Calculated properties

Formula & Space group & Theory & Result \\
\hline
Rb3HBrCl & P2_1/m & r2SCAN+rVV10 & Cl 3p electron count per atom (filled states) 5.8; barycentre of the filled part of the Cl 3p band referenced to the valence band edge Ev -2.70 eV \\
CaPt2Ge3 & C2/m & r2SCAN meta-GGA & Pt 5d electron count per atom (filled states) 9.0; centroid of the occupied Pt 5d PDOS (EF = 0) -3.98 eV; Ge 4s electron count per atom (filled states) 1.5; centroid of the occupied Ge 4s PDOS (EF = 0) -8.83 eV; Ge 4p electron count per atom (filled states) 2.8; centroid of the occupied Ge 4p PDOS (EF = 0) -4.02 eV \\
C3H5N9O3 & P2_1 & r2SCAN+rVV10 & N 2p electron count per atom (filled states) 3.0; barycentre of the filled part of the N 2p band referenced to the valence band edge Ev -3.83 eV \\
MnFe3Si8 & P4/mmm & r2SCAN meta-GGA & Mn 3d electron count per atom (filled states) 6.3; centroid of the occupied Mn 3d PDOS (EF = 0) -2.39 eV; Fe 3d electron count per atom (filled states) 7.2; centroid of the occupied Fe 3d PDOS (EF = 0) -2.66 eV; Si 3p electron count per atom (filled states) 2.8; centroid of the occupied Si 3p PDOS (EF = 0) -5.25 eV \\
C15H19NO4 & P-1 & r2SCAN+rVV10 & N 2p electron count per atom (filled states) 3.7; barycentre of the filled part of the N 2p band referenced to the valence band edge Ev -6.38 eV \\
A15 Mo3Ge & - & r2SCAN meta-GGA & Mo 4d electron count per atom (filled states) 5.3; centroid of the occupied Mo 4d PDOS (EF = 0) -3.09 eV; Ge 4s electron count per atom (filled states) 1.2; centroid of the occupied Ge 4s PDOS (EF = 0) -10.40 eV; Ge 4p electron count per atom (filled states) 2.8; centroid of the occupied Ge 4p PDOS (EF = 0) -4.52 eV \\
Sc5Bi4Te & I4/m & r2SCAN+rVV10 & Te 5s electron count per atom (filled states) 1.7; centroid of the occupied Te 5s PDOS (EF = 0) -12.65 eV; Te 5p electron count per atom (filled states) 4.7; centroid of the occupied Te 5p PDOS (EF = 0) -4.34 eV \\
Ba2Sc2(B2O5)(BO3)2 & C2/c & r2SCAN meta-GGA & Ba 5p electron count per atom (filled states) 5.9; barycentre of the filled part of the Ba 5p band referenced to the valence band edge Ev -10.64 eV; Sc 3d electron count per atom (filled states) 1.2; barycentre of the filled part of the Sc 3d band referenced to the valence band edge Ev -3.33 eV; B 2p electron count per atom (filled states) 1.0; barycentre of the filled part of the B 2p band referenced to the valence band edge Ev -4.49 eV \\
EuTl2 & P63/mmc & r2SCAN meta-GGA & Tl 6p electron count per atom (filled states) 1.9; centroid of the occupied Tl 6p PDOS (EF = 0) -2.54 eV \\
K3Sn(CO3)(PO4) & P2_1/m & r2SCAN meta-GGA & K 3p electron count per atom (filled states) 6.0; barycentre of the filled part of the K 3p band referenced to the valence band edge Ev -12.80 eV; Sn 5s electron count per atom (filled states) 1.6; barycentre of the filled part of the Sn 5s band referenced to the valence band edge Ev -3.80 eV; Sn 5p electron count per atom (filled states) 1.2; barycentre of the filled part of the Sn 5p band referenced to the valence band edge Ev -3.11 eV \\
ScHfFeRh & P4mm & r2SCAN meta-GGA & Rh 4d electron count per atom (filled states) 8.4; centroid of the occupied Rh 4d PDOS (EF = 0) -3.08 eV \\
LaMoO4Br & Pc & r2SCAN meta-GGA & O 2p electron count per atom (filled states) 4.7; barycentre of the filled part of the O 2p band referenced to the valence band edge Ev -3.39 eV; Br 4p electron count per atom (filled states) 5.4; barycentre of the filled part of the Br 4p band referenced to the valence band edge Ev -1.51 eV \\
Ba2Sr6MnTi7O22 & Cmm2 & r2SCAN+U & O 2p electron count per atom (filled states) 5.1; barycentre of the filled part of the O 2p band referenced to the valence band edge Ev -4.00 eV \\
Zn4(C2O4)(PO4)2·2H2O & P2_1/c & r2SCAN+rVV10 & Zn 3d electron count per atom (filled states) 10; barycentre of the filled part of the Zn 3d band referenced to the valence band edge Ev -3.99 eV; H 1s electron count per atom (filled states) 0.4; barycentre of the filled part of the H 1s band referenced to the valence band edge Ev -7.31 eV; C 2p electron count per atom (filled states) 1.8; barycentre of the filled part of the C 2p band referenced to the valence band edge Ev -6.64 eV \\
ThReB4 & Cmmm & r2SCAN meta-GGA & Th 6d electron count per atom (filled states) 2.5; centroid of the occupied Th 6d PDOS (EF = 0) -4.33 eV; Th 5f electron count per atom (filled states) 0.7; centroid of the occupied Th 5f PDOS (EF = 0) -2.42 eV; Re 5d electron count per atom (filled states) 5.7; centroid of the occupied Re 5d PDOS (EF = 0) -3.14 eV \\
ScCo2Si4 & Pnma & r2SCAN meta-GGA & Sc 3d electron count per atom (filled states) 2.2; centroid of the occupied Sc 3d PDOS (EF = 0) -2.90 eV; Co 3d electron count per atom (filled states) 8.1; centroid of the occupied Co 3d PDOS (EF = 0) -2.31 eV; Si 3p electron count per atom (filled states) 2.8; centroid of the occupied Si 3p PDOS (EF = 0) -4.52 eV \\
K2PaSbO6 & P4/mmm & r2SCAN meta-GGA & K 3p electron count per atom (filled states) 6.0; barycentre of the filled part of the K 3p band referenced to the valence band edge Ev -11.69 eV; Pa 6d electron count per atom (filled states) 1.7; barycentre of the filled part of the Pa 6d band referenced to the valence band edge Ev -3.38 eV; Pa 5f electron count per atom (filled states) 1.5; barycentre of the filled part of the Pa 5f band referenced to the valence band edge Ev -2.25 eV \\
Ti5RuIr4 & P4/mmm & r2SCAN meta-GGA & Ti 3d electron count per atom (filled states) 2.8; centroid of the occupied Ti 3d PDOS (EF = 0) -3.19 eV; Ru 4d electron count per atom (filled states) 7.4; centroid of the occupied Ru 4d PDOS (EF = 0) -3.29 eV; Ir 5d electron count per atom (filled states) 8.0; centroid of the occupied Ir 5d PDOS (EF = 0) -3.95 eV \\
Lu7YO12 & I212121 & r2SCAN meta-GGA & O 2p electron count per atom (filled states) 4.9; barycentre of the filled part of the O 2p band referenced to the valence band edge Ev -2.02 eV \\
CaNi4SbP2 & P4/mmm & r2SCAN meta-GGA & Ni 3d electron count per atom (filled states) 9.0; centroid of the occupied Ni 3d PDOS (EF = 0) -2.13 eV; Sb 5s electron count per atom (filled states) 1.6; centroid of the occupied Sb 5s PDOS (EF = 0) -10.56 eV; Sb 5p electron count per atom (filled states) 3.7; centroid of the occupied Sb 5p PDOS (EF = 0) -4.35 eV \\
Ag3In2Ga2 & C2/m & r2SCAN meta-GGA & Ag 4d electron count per atom (filled states) 9.8; centroid of the occupied Ag 4d PDOS (EF = 0) -5.38 eV; In 5s electron count per atom (filled states) 1.2; centroid of the occupied In 5s PDOS (EF = 0) -5.60 eV; In 5p electron count per atom (filled states) 2.1; centroid of the occupied In 5p PDOS (EF = 0) -3.49 eV \\
Ca6AgGa5 & Cmmm & r2SCAN meta-GGA & Ag 4d electron count per atom (filled states) 9.9; centroid of the occupied Ag 4d PDOS (EF = 0) -4.87 eV; Ga 4s electron count per atom (filled states) 1.6; centroid of the occupied Ga 4s PDOS (EF = 0) -5.83 eV; Ga 4p electron count per atom (filled states) 2.8; centroid of the occupied Ga 4p PDOS (EF = 0) -1.44 eV \\
Na3AgIn2 & Fd-3m & r2SCAN meta-GGA & Ag 4d electron count per atom (filled states) 9.8; centroid of the occupied Ag 4d PDOS (EF = 0) -5.06 eV; In 5s electron count per atom (filled states) 1.4; centroid of the occupied In 5s PDOS (EF = 0) -5.19 eV; In 5p electron count per atom (filled states) 2.5; centroid of the occupied In 5p PDOS (EF = 0) -2.17 eV \\
C7H3Br2N & C2/m & r2SCAN+rVV10 & C 2p electron count per atom (filled states) 2.7; barycentre of the filled part of the C 2p band referenced to the valence band edge Ev -4.67 eV; H 1s electron count per atom (filled states) 0.7; barycentre of the filled part of the H 1s band referenced to the valence band edge Ev -5.42 eV; N 2p electron count per atom (filled states) 3.5; barycentre of the filled part of the N 2p band referenced to the valence band edge Ev -2.98 eV \\